{"compound": "BeCd2ZnAs8", "space_group": "P1", "system": "(100) surface", "method": "r2SCAN+rVV10", "surface energy [J/m²]": 0.54}